cubic KY3F10 | r2SCAN | rms displacement along one axis at 0 K (K) 0.068 Å | rms displacement along one axis at 0 K (Y) 0.035 Å | rms displacement along one axis at 0 K (F) 0.063 Å
orthorhombic Ir3 Rh3 Zr2 (space group Pmmm, no. 47) | r2SCAN | colour CIELAB (L*) 77 | colour CIELAB (a*) 8 | colour CIELAB (b*) -2 | colour CIELAB (C*) 8
tetragonal Ir4 Sb3 Sn1 Sr2 (space group P-4m2, no. 115) | r2SCAN | mean Bader basin volume (Sr) 18.1 Å³ | mean Bader basin volume (Ir) 24.9 Å³ | mean Bader basin volume (Sn) 19.0 Å³ | mean Bader basin volume (Sb) 21.5 Å³
orthorhombic Ir1 Nb6 Rh5 (space group Immm, no. 71) | r2SCAN | states at the Fermi level 0.79 per eV per atom
CsVF4 (space group P2/c), (010) surface, ending in Cs over Cs and 4 F | r2SCAN+U | outer atoms move out from slab middle (Cs) -0.81 Å
CrAl (space group Fd-3m), -1.5% biaxial strain in the (110) plane | HISS | net magnetic moment 0.00 μB per atom
Y4P3Bi (space group Pm-3m) | LDA | volume 23.5 Å³ per atom
monoclinic O3 Se1 Sr1 (space group P2_1/m, no. 11), (001) face, 18.7 Å slab | PBEsol | surface ionization energy 5.63 eV
orthorhombic B2 C4 Mn23 (space group Imm2, no. 44) | r2SCAN | mean Bader basin volume (Mn) 11.0 Å³ | mean Bader basin volume (B) 9.6 Å³ | mean Bader basin volume (C) 9.8 Å³
Co4SnS8 (space group F-43m), (110) surface, ending in half a plane of S over Co, half a plane of S and Co2SnS4 | r2SCAN | filled surface states above valence top 0.24 eV | empty surface states below conduction bottom 0.22 eV | tensile surface stress averaged over directions 0.4 N/m
orthorhombic Ba1 Mn1 Se4 Sn1 (space group Fdd2, no. 43) | r2SCAN+rVV10 | energy above hull 0.0 meV/atom | cohesive energy 4.03 eV/atom | density 4.88 g/cm³ | formation energy with spin-orbit coupling -1.175 eV/atom [lab value: density = 4.887 g/cm³ (orthorhombic, calculated from X-ray cell)]
Cmcm YGe3(010) on Fm-3m HfN(100) | r2SCAN+rVV10 | work of separation 2.16 J/m² | shortest distance across 2.71 Å | contact potential 2.82 eV
amorphous In54Sn32Ga14 oxide | r2SCAN+rVV10 (remark: a learned potential made the glass; this method failed its lab check; its conductivities tend to be low) | Allen-Feldman thermal conductivity (100 K) 0.443 W/(m K) | Allen-Feldman thermal conductivity (150 K) 0.586 W/(m K) | Allen-Feldman thermal conductivity (200 K) 0.685 W/(m K) | Allen-Feldman thermal conductivity (250 K) 0.754 W/(m K) | Allen-Feldman thermal conductivity (400 K) 0.860 W/(m K) | Allen-Feldman thermal conductivity (500 K) 0.892 W/(m K)
monoclinic Ca1 O12 Sn4 Sr3 (space group Pm, no. 6), neutral O vacancy (V_O) (site 3 of 8), 40-atom supercell, elemental reference states | SevenNet-0+D3(BJ) (machine-learned potential) | formation energy 4.64 eV
cubic Cs2 F6 Li1 N1 (space group Fm-3m, no. 225), at a pressure of 9 GPa | r2SCAN | volume 13.1 Å³ per atom
orthorhombic LuFeO3 (space group Pnma), (100) surface, 5.5 Å film | r2SCAN+rVV10 | surface electron affinity 4.14 eV
cubic Co1 Ni3 Si8 (space group Pm-3m, no. 221) | r2SCAN | elastic constant (C11) 247 GPa | elastic constant (C12) 142 GPa | elastic constant (C44) 119 GPa
monoclinic Nb2 S6 W1 (space group C2/m, no. 12) | r2SCAN+rVV10 | states at Fermi level with spin-orbit coupling 0.31 per eV per atom | cohesive energy with spin-orbit coupling 5.42 eV/atom
monoclinic Fe1 K1 Se3 Zr1 (space group P2_1/m, no. 11) | HSE06 | calculated band gap 0.87 eV
orthorhombic Br3 Ge1 Tl1 (space group Pnma, no. 62) | r2SCAN+rVV10 | volume 29.7 Å³ per atom
orthorhombic Al1 Nb1 Ti2 (space group Cmcm, no. 63) | r2SCAN | volume 16.8 Å³ per atom
film of ScNi on 4H-SiC (000-1) | r2SCAN with HSE06 band edges (remark: this method failed its lab check) | electron barrier 1.12 eV | hole barrier 2.02 eV
Sr5CaSe6 (space group C2/m), at 600 K | r2SCAN+rVV10 | lattice thermal conductivity within one 100 nm grain (a) 3.2 W/(m K) | lattice thermal conductivity within one 100 nm grain (b) 3.0 W/(m K) | lattice thermal conductivity within one 100 nm grain (c) 3.2 W/(m K)
C2H9GeNO (space group Pnma) | r2SCAN+rVV10 | bulk over shear modulus 1.74 | longitudinal sound speed 2.93 km/s | transverse sound speed 1.67 km/s | mean sound speed 1.86 km/s | Debye temperature 263 K | minimum lattice thermal conductivity 0.79 W/(m K)
monoclinic Ba2 O9 V3 (space group P2_1, no. 4), uniaxial ε_[001] = +2.25%, ε⊥ = 0 | r2SCAN | net magnetic moment 0.07 μB per atom
TlInS2-III | derived from AMSET without the carriers' screening of phonons (r2SCAN's bands fitted to HSE06's, with spin-orbit coupling), and from the phonons' Boltzmann equation (r2SCAN+rVV10) | peak figure of merit with holes at 600 K for the lattice scaled from 300 K 0.35
monoclinic Ba1 Rh1 Zn3 (space group C2/m, no. 12) | r2SCAN | field gradient Vzz (Ba) -13.3 ×10²¹ V/m² | field gradient's asymmetry (Ba) 0.24 | quadrupole coupling size (Ba) 75.8 MHz | highest NQR line (Ba) 38.3 MHz | field gradient Vzz (Rh) 7.85 ×10²¹ V/m² | field gradient's asymmetry (Rh) 0.00
orthorhombic Cu1 Pd2 Zr1 (space group Pmmn, no. 59) | r2SCAN+rVV10 | calculated band gap 0.00 eV
monoclinic Ga4 O8 Si1 (space group C2/m, no. 12) | r2SCAN | bulk over shear modulus 2.08 | longitudinal sound speed 7.57 km/s | transverse sound speed 4.10 km/s | mean sound speed 4.57 km/s | Debye temperature 623 K | minimum lattice thermal conductivity 1.8 W/(m K)
tetragonal In4 Pd1 (space group P4/nbm, no. 125) | PBEsol | lattice constant a 6.280 Å | lattice constant c 5.797 Å | density 8.216 g/cm³ | mean distance to the nearest neighbour 2.761 Å | shortest distance between two atoms 2.761 Å
tetragonal Au1 La2 Ni4 Sb3 (space group P-4m2, no. 115) | r2SCAN | lattice constant a 4.447 Å | lattice constant c 9.982 Å | density 9.043 g/cm³ | mean distance to the nearest neighbour 2.674 Å | mean distance from Au to its 4 nearest neighbours 2.537 Å
TiN (100) on MgO (100) | r2SCAN+rVV10 (remark: this method failed a lab check: work of separation) | work of separation 2.51 J/m²